Computed values

* alpha-gallium sesquioxide (space group R$\bar{3}$c), O self-interstitial (O$_{i}$), at the chemical potential limit most favorable to the defect: r2SCAN with HSE06 band edges formation energy with Fermi level at valence band top (charge +2) 2.16 eV, formation energy with Fermi level at valence band top (charge +1) 2.91 eV, formation energy with Fermi level at valence band top (charge 0) 4.28 eV, formation energy with Fermi level at valence band top (charge -2) 11.22 eV
* monoclinic BaF$_{6}$Pb$_{2}$ (space group C2/m): r2SCAN meta-GGA distance to the next valence band 0.24 eV
* hexagonal GaYZn (space group P$\bar{6}$m2): PET-OMAD-S (machine-learned potential) lowest optical phonon at the zone centre (negative if imaginary) 91.18 cm⁻¹
* trigonal Co$_{2}$Ge$_{2}$YZn (space group P$\bar{3}$m1): r2SCAN meta-GGA states at the Fermi level per eV per atom of its element (Y 4d) 0.44, states at the Fermi level per eV per atom of its element (Co 3d) 0.94, states at the Fermi level per eV per atom of its element (Zn 3d) 0.014, states at the Fermi level per eV per atom of its element (Ge 4s) 0.025, states at the Fermi level per eV per atom of its element (Ge 4p) 0.22
* tetragonal BaBr$_{4}$Co (space group I4$_{1}$/amd): r2SCAN+U+rVV10 mean Bader charge (Ba) 1.58 e, mean Bader charge (Co) 1.11 e, mean Bader charge (Br) -0.67 e
* Li4RaSb2 (space group R-3m), -0.5% biaxial strain in the (0001) plane: HSE06 hybrid DFT lattice constant a 4.765 Å, lattice constant c 26.93 Å, density 4.677 g/cm³, mean distance to the nearest neighbour 2.916 Å, shortest distance from Sb to its first shell of neighbours 2.770 Å, longest distance from Sb to its first shell of neighbours 3.017 Å
* Hf2MoB2 (space group Immm): r2SCAN meta-GGA reflectance (450 nm) 55 %, reflectance (550 nm) 51 %, reflectance (633 nm) 55 %, reflectance (650 nm) 55 %
* C2H8AgN2O4Re (space group P-1): HSE06 hybrid DFT computed least direct gap 3.88 eV, computed band gap with spin-orbit coupling 3.85 eV, computed least direct gap with spin-orbit coupling 3.85 eV
* hexagonal GaGeSr (space group P6$_{3}$/mmc): r2SCAN meta-GGA quadrupole coupling size (Ge) 12.7 MHz, highest NQR line (Ge) 2.11 MHz
* FeCoSi2 (space group P4/mmm): HSE06 hybrid DFT energy of formation -0.13 eV/atom
* rhombohedral NiS$_{3}$Se$_{4}$Y$_{8}$ (space group R$\bar{3}$m): r2SCAN meta-GGA unscreened plasma energy of free electrons 2.51 eV, least unscreened plasma energy over polarisations 2.46 eV, lowest plasmon 16.87 eV, plasmonic quality −ε1/ε2 at 633 nm 0.28, sunlight absorbed by an opaque piece 54 %, daylight through a 10 nm film 63 %
* tetragonal magnesium telluride (space group P4/m): r2SCAN+rVV10 mean Bader basin volume (Mg) 7.6 Å³, mean Bader basin volume (Te) 61.1 Å³
* monoclinic Ca$_{3}$Ge$_{2}$Zn$_{4}$ (space group C2/m): r2SCAN meta-GGA permittivity at 633 nm (ε1) -2.6, permittivity at 633 nm (ε2) 20
* BaZnGa2In (space group I-4m2), on the lattice of BaZnGa2Al: BLYP density of states within about 0.2 eV of the Fermi level 0.289 states/eV per atom
* PrRhC2 (space group Amm2, no. 38): r2SCAN meta-GGA unscreened plasma energy of free electrons 2.34 eV, least unscreened plasma energy over polarisations 2.13 eV, lowest plasmon 13.65 eV, sunlight absorbed by an opaque piece 58 %, daylight through a 10 nm film 32 %, width of hyperbolic range 0.00 eV
* hexagonal AsN$_{2}$V$_{4}$Zn (space group P$\bar{6}$m2): r2SCAN meta-GGA net moment 0.00 μB/atom
* trigonal InIrLaO$_{6}$ (space group P$\bar{3}$1c): r2SCAN and HSE06 static permittivity 24.7
* monoclinic Br$_{2}$PtS (space group P2$_{1}$/m), (100) plane strained biaxially by +2%: DFT-LDA energy relative to the unstrained cell 3.160 meV/atom, mean in-plane stress, positive in tension 1.113 GPa
* monoclinic In$_{2}$PtSr$_{2}$ (space group C2/m): r2SCAN meta-GGA bulk modulus 43 GPa
* TlIn2NpI6 (space group R3): r2SCAN+rVV10 cohesive energy 2.98 eV/atom, density 5.23 g/cm³, formation energy with spin-orbit coupling -0.802 eV/atom
* tetragonal HgMgP$_{4}$Si$_{2}$ (space group I$\bar{4}$), temperature: 300, mass of: Hg, mass: 24.3: Boltzmann equation in r2SCAN, with Hg's mass set to 24.3 share of the lattice thermal conductivity that is tunnelling between modes at 300 K by the Boltzmann equation in r2SCAN, with one element's mass changed 1.02 %, share of the heat-carrying phonons' scattering that is by four-phonon collisions at 300 K by the Boltzmann equation in r2SCAN, with one element's mass changed 12.5 %, free path beyond which half of the heat is carried at 300 K by the Boltzmann equation in r2SCAN, with one element's mass changed 186.3 nm, lattice thermal conductivity along a at 300 K by the Boltzmann equation in r2SCAN, with one element's mass changed 16.27 W/(m K), lattice thermal conductivity along b at 300 K by the Boltzmann equation in r2SCAN, with one element's mass changed 16.27 W/(m K), lattice thermal conductivity along c at 300 K by the Boltzmann equation in r2SCAN, with one element's mass changed 17.01 W/(m K)
* monoclinic AsIn$_{4}$P$_{3}$ (space group Cm), keeping the In$_{4}$SbP$_{3}$ lattice: HSE12s computed smallest direct gap 0.841 eV
* C$_{3}$Nb$_{4}$Si MAX phase: r2SCAN meta-GGA field gradient Vzz (Si) -5.76 ×10²¹ V/m², field gradient's asymmetry (Si) 0.00
* Mn2SnS4 (space group Cmmm), P substituting for S (5-fold site), 1 in 16: PBEsol+DMFT largest lasting moment of a d shell in the paramagnet 4.769 μB, largest instantaneous moment of a d shell 4.793 μB